[r2SCAN+U] Cu3 O12 Pt4 Y1 [Im-3, no. 204]: total magnetic moment = 2.17 μB/formula unit
[DFT (r2SCAN)] Sc2ZnO [R-3m]: total magnetic moment = 0.00 μB/formula unit
[r2SCAN+rVV10] C1 F1 La1 N2 [Cmcm, no. 63]: total magnetic moment = 0.00 μB/formula unit
[optPBE-vdW] Co2PtFe8 [C2/m] (remark: another spin order may be lower): total magnetic moment = 25.01 μB/formula unit
[SCAN] Fe5 Pt3 [Im-3m, no. 229] (remark: another spin order may be lower): total magnetic moment = 16.86 μB/formula unit
[DFT (r2SCAN)] L11 CoPt: total magnetic moment = 2.3 μB/formula unit
[hybrid DFT (HSE06)] AsP7 [R3]: total magnetic moment = 0.00 μB/formula unit
[DFT (r2SCAN)] Ca1 Li1 P1 [P6_3/mmc, no. 194]: total magnetic moment = 0.00 μB/formula unit
[r2SCAN+U] Cd1 F4 Ni1 [P-42_1m, no. 113]: total magnetic moment = 0.00 μB/formula unit
[DFT (r2SCAN)] B3 Fe2 W1 [Cmcm, no. 63]: total magnetic moment = 0.00 μB/formula unit
[DFT-PBEsol] rhodarsenide (Rh2As): total magnetic moment = 0.00 μB/formula unit
[DFT (r2SCAN)] HfPd2Cu [I4/mmm]: total magnetic moment = 0.00 μB/formula unit
[DFT (r2SCAN)] Al1 Eu1 F1 O2 [P4/mmm, no. 123]: total magnetic moment = 7.0 μB/formula unit
[DFT (r2SCAN)] F3 Sn1 [R-3, no. 148]: total magnetic moment = 0.00 μB/formula unit
[DFT (r2SCAN)] Ag1 Ca1 S3 Y1 [R3m, no. 160]: total magnetic moment = 0.00 μB/formula unit
[BLYP] L12 ScPt3 [Pm-3m]: total magnetic moment = 0.00 μB/formula unit